Simulation summary

orthorhombic OsB₂ (osmium boride) [Pmmn], on the lattice of FeB2 by optPBE-vdW → N(E) within ~0.2 eV of EF 0.264 states/eV per atom
rhombohedral Co-Au-Ag compound CoAuAg₂ [R3m] by HSEsol → N(E) within ~0.2 eV of EF 0.277 states/eV per atom, spin polarization near the Fermi level -15.29 %, largest local magnetic moment (spin contribution) 1.983 Bohr magnetons
cubic Ta-Nb compound TaNb [Fd3̄m] by DFT (PBEsol) → N(E) within ~0.2 eV of EF 1.371 states/eV per atom, mean carrier speed at the Fermi energy 5.561 10⁵ m/s, Hill-averaged shear modulus GH 57.37 GPa, E_VRH 156.9 GPa, elastic modulus C11 288.8 GPa, elastic modulus C12 151.2 GPa
rhombohedral Al₅N₂As₃ [R3m], at 3 GPa by WC → N(E) within ~0.2 eV of EF 0.070 states/eV per atom
Ge3Si4C3 [Cm] by r2SCAN meta-GGA → N(E) within ~0.2 eV of EF 0.084 states/eV per atom
rhombohedral Ru-Co-Ni-Al compound Ru₂Co₂NiAl₅ [R3̄m] by MS-B86bl → N(E) within ~0.2 eV of EF 0.189 states/eV per atom